First-principles data

r²SCAN predicts that YAu$_2$ (#139) has a net moment per formula unit of 0.00 μB.
r2SCAN+rVV10 predicts that NiSeO3 (Pnma) (remark: not the ground state) has a total magnetic moment per formula unit of 2.0 μB.
r²SCAN gives the nickel copper boride Ni5CuB6 (No. 38) a magnetic moment per formula unit of 0.00 μB.
r2SCAN+rVV10 gives Cs$_2$Li$_2$Al$_3$Cl$_{13}$ (#1) a magnetic moment of 0.00 μB per formula unit.
r²SCAN gives Co$_2$Ni (#71) a total spin moment of 4.34 μB/formula unit.
r²SCAN gives Dion–Jacobson layered perovskite RbCa$_2$Ta$_3$O$_{10}$ a magnetic moment of 0.00 μB per formula unit.
r²SCAN predicts that Gd$_2$Mo$_3$O$_{12}$ (#198) (remark: the magnetic order is undecided) has a net moment per formula unit of 0.00 μB.
r²SCAN gives Fe$_4$Rh (#12) a magnetic moment of 12.22 μB/formula unit.
r2SCAN+rVV10 predicts that Lu$_4$NH$_4$ (#166) has a total magnetic moment of 0.62 μB per formula unit.
GGA-PBE gives MnPtNi$_6$ (#225) (remark: another spin order may be lower) a total spin moment per formula unit of 7.54 μB.
r2SCAN+rVV10 predicts that the cesium silver niobium selenide Cs2AgNbSe4 (No. 70) has a magnetic moment of 0.00 μB/formula unit.
GGA-PBEsol gives Ta$_2$OsAl$_3$ (#194) a magnetic moment per formula unit of 0.00 μB.
r²SCAN predicts that perovskite CaPbO$_3$ has a magnetic moment of 0.00 μB/formula unit.
r²SCAN gives Sc$_5$Ge$_2$Bi$_2$ (#64) a magnetic moment per formula unit of 0.00 μB.
B3LYP predicts that BeCd7SnSi7As12P4 (P1) has a net moment per formula unit of 0.00 μB.
PBE+U predicts that SbNi6PO12 (F-43m) (remark: another spin order may be lower) has a net moment per formula unit of 10.0 μB.